Simulation summary

## Ba₂NiAs₂ (C2/m)
r²SCAN+rVV10 results
bulk modulus: 51 GPa

## In6IrO12 (R-3)
DFT-r2SCAN results
electrons per atom (filled shells, O 2p): 4.9
band centre from the valence band top (filled shells, O 2p): -2.68 eV

## BaThBr₆ (Pmma), point defect K_Ba, in the growth limit that most favours this defect
r²SCAN+rVV10 with HSE06 band edges results
remark: further charges may be stable
formation energy with Fermi level in mid gap: 0.13 eV

## Zr₂TiZn (P4/mmm)
MS1 results
density of states within about 0.2 eV of the Fermi level: 1.103 states/eV per atom
mean Fermi velocity: 2.651 10⁵ m/s

## rhombohedral antimony telluride (R3̄m), point defect Crᵢ
DFT-HSE06 results
remark: further charges may be stable
zero phonon line (electron capture at charge +2): 0.26 eV
relaxation energy (electron capture at charge +2): 0.09 eV
mean phonon energy (electron capture at charge +2): 12 meV
lower bound on the Huang Rhys factor (electron capture at charge +2): 7.6
classical barrier to nonradiative capture (electron capture at charge +2): 0.08 eV
emission peak if radiative (electron capture at charge +2): 0.17 eV

## Ni3OF5 (P1)
r²SCAN+U shifted to the HSE06 gap results
refractive index at 589 nm (at 12° from a): 1.71
refractive index at 589 nm (at 35° from b): 1.71
refractive index at 589 nm (at 37° from c): 1.76

## W2C (P-31m), dilute As solute
DFT-r2SCAN results
remark: it replaces W
heat of solution at saturation: 3.59 eV
change of volume: 4.1 Å³ per solute atom

## Co₂PtSe₆ (C2/m)
r²SCAN+rVV10 results
calculated band gap: 0.00 eV

## Ag2AlAsS4 (P1)
DFT-r2SCAN results
electronic permittivity: 6.65
ionic permittivity: 4.39
refractive index: 2.58
birefringence: 0.148
reflectance below the gap: 0.195
electronic polarisability: 28.3 Å³ per formula unit

## LaNi2Al5 (Immm)
DFT-r2SCAN results
shear modulus: 67 GPa
Young's modulus: 165 GPa

## ordered Zr₀.₇₅Ti₀.₂₅TaSi (Amm2)
PET-OMAD-S (machine-learned potential) results
elastic Debye temperature: 305.5 K

## Sc₂Co₂Ni₁₅ (P6₃/mmc)
DFT-r2SCAN results
lowest optical vibration: 86 cm⁻¹
highest vibration at Γ, without the longitudinal shift: 383 cm⁻¹
frequency of Sc in step with its own copies: 162.8 cm⁻¹

## interface between Pt₃Sn and GaN (0001̄)
r²SCAN with HSE06 band edges results
remark: this method failed its lab check
electron barrier: 1.37 eV
hole barrier: 1.78 eV

## Pd₃Cu₂Au₃ (Immm)
DFT-r2SCAN results
volume: 15.0 Å³ per atom

## BaP (C2/m)
r²SCAN+rVV10 results
mean Bader charge (Ba): 1.26 e
mean Bader charge (P): -1.26 e

## LiZrP (I4/mmm)
DFT-r2SCAN results
plasma frequency: 3.89 eV
rms Fermi velocity: 4.80 ×10⁵ m/s
resistivity times mean free path: 17.1 ×10⁻¹⁶ Ω m²
lowest plasma frequency: 3.07 eV
highest plasma frequency: 4.24 eV
resistivity times mean free path along best axis: 14.1 ×10⁻¹⁶ Ω m²

## K₂AlO₂F (P3̄m1), with the lattice vectors of K₂RhO₂F
DFT-r2SCAN results
lowest optical phonon at the zone centre (negative if imaginary): 87.10 cm⁻¹

## LaLuCu₂O₂S₂ (P4mm)
r²SCAN+SOC results
valence spin splitting: 0.00 meV
conduction spin splitting: 0.00 meV
conduction spin splitting coefficient α: 0.20 eV Å

## Pd2AgGa (P4/mmm), (110) surface, 8.2 Å film
mBEEF results
work function: 4.65 eV

## Mn₄N₃ (I4/mmm)
DFT-r2SCAN results
magnetic moment: 0.11 μB per atom

## Sr₃Al₃Ge₂SbO₁₄ (P321), point defect F_O, 2d position, fractional coordinates 1/3, 2/3, 0.82, growth conditions that best promote this defect
r²SCAN with HSE06 band edges results
formation energy with Fermi level at valence band top (charge +1): -2.12 eV
formation energy with Fermi level at valence band top (charge 0): 2.27 eV
formation energy with Fermi level at valence band top (charge -1): 5.76 eV

## Pd₈Pt₂Cu (C2/m)
DFT-r2SCAN results
plasma frequency: 4.40 eV
rms Fermi velocity: 2.77 ×10⁵ m/s
resistivity times mean free path: 9.20 ×10⁻¹⁶ Ω m²
lowest plasma frequency: 4.13 eV
highest plasma frequency: 4.69 eV
resistivity times mean free path along best axis: 8.17 ×10⁻¹⁶ Ω m²

## ordered Zr₀.₅Ti₁.₅C (P3̄m1)
DFT-r2SCAN results
hydrostatic bulk modulus: 129 GPa

## CdSc₂Se₄ (Fd3̄m), point defect Va_Sc
DFT-HSE06 results
remark: further charges may be stable
transition level above valence band (+2/+1): 0.27 eV
transition level below conduction band (+2/+1): 1.09 eV
transition level above valence band (+1/-3): 0.86 eV
transition level below conduction band (+1/-3): 0.50 eV

## La₃InB (Pm3̄m)
DFT-r2SCAN results
field gradient Vzz (La): -22.8 ×10²¹ V/m²
field gradient's asymmetry (La): 0.00
quadrupole coupling size (La): 114 MHz
highest NQR line (La): 24.4 MHz
field gradient Vzz (In): 0.00 ×10²¹ V/m²
field gradient Vzz (B): 0.00 ×10²¹ V/m²

## PbGe(PO₄)₂ (1 1 1) (C2/c), terminated by 2 O, with Pb beneath, from the bulk band edges
DFT-r2SCAN results
surface ionization energy: 8.23 eV

## Cs₃AuGe₄ (Pmmn), hole transport
r²SCAN+SOC results
remark: The undoped crystal's own electrons and holes change the coefficient by 10 μV/K or more up to 10¹⁸ per cm³ at 900 K, and the second set's often at heavier doping and lower temperature too. Those values hang on the gap, and on giving electrons and holes the same relaxation time. r2SCAN usually makes a gap too narrow. HSE06 gives these bands a gap of 1.24 eV
highest power factor over relaxation time (300 K): 24 ×10¹⁰ W/(m K² s)
highest power factor over relaxation time (600 K): 59 ×10¹⁰ W/(m K² s)
highest power factor over relaxation time (900 K): 90 ×10¹⁰ W/(m K² s)

## Tl₂CuNiF₆ (P4/mmm)
r²SCAN+U results
sizes of spin moments (with spin-orbit coupling, Cu): 0.73 μB
sizes of spin moments (with spin-orbit coupling, Ni): 1.73 μB

## Ca2ZnWO6 (C2/m)
DFT-r2SCAN results
energy above hull: 40 meV/atom
cohesive energy: 5.75 eV/atom
density: 6.02 g/cm³
formation energy with spin-orbit coupling: -2.678 eV/atom

## ZnAlON (Pmc2₁), point defect Va_Al, reservoirs: phases into which the host would decompose
r²SCAN with HSE06 band edges results
remark: further charges may be stable
formation energy with Fermi level at valence band top (charge -3): 11.93 eV

## scheelite-type hafnium germanate, point defect Al_Ge
r²SCAN with HSE06 band edges results
zero phonon line (electron capture at charge 0): 5.05 eV
relaxation energy (electron capture at charge 0): 1.22 eV
mean phonon energy (electron capture at charge 0): 55 meV
lower bound on the Huang Rhys factor (electron capture at charge 0): 22.0
classical barrier to nonradiative capture (electron capture at charge 0): 3.01 eV
emission peak if radiative (electron capture at charge 0): 3.83 eV

## amorphous SiO₂-B₂O₃ (molar ratio 87:13)
r²SCAN+rVV10 results
remark: a learned potential made the glass
longitudinal speed of sound: 5.18 km/s
transverse speed of sound: 3.10 km/s